Calculated properties

Crystal, Case, Functional, Remark, Standard deviation over sites of the transition level above valence band (+1/0) [eV]
amorphous Hf2Si2O5N2, Sn on Si's site, HSE06, this method failed its lab check in oxides; a learned potential made the glass; the carrier often lies away from the defect, 0.21